First-principles data

VPt2S3Se3 [P3m1] / HSE06 (remark: doubtful: it includes the strain energy of another functional's geometry) / E_f: -0.55 eV atom⁻¹